Calculated properties

Y2Ni4GeSb3 (space group P-4m2) by r²SCAN → D(EF) 0.45 per eV per atom
SrCa4Mg2 (space group Cmmm) by r²SCAN → Vzz(Sr) -1.44 ×10²¹ V/m², strontium electric field gradient (EFG) asymmetry parameter 0.67, absolute value of the nuclear quadrupole coupling constant of strontium 10.6 MHz, max. NQR freq. (Sr) 1.71 MHz, Vzz(Mg) 1.16 ×10²¹ V/m², magnesium electric field gradient (EFG) asymmetry parameter 0.17
C10H12S4 (space group P-1) by r²SCAN+rVV10 → C44 8.1 GPa, C55 16.0 GPa, C66 5.5 GPa, C14 -3.5 GPa, C15 11.9 GPa, C16 -5.0 GPa
Rb2HgPdF6 (space group Fm-3m) by r²SCAN → abs(m_spin) on Pd (SOC) 1.31 μ_B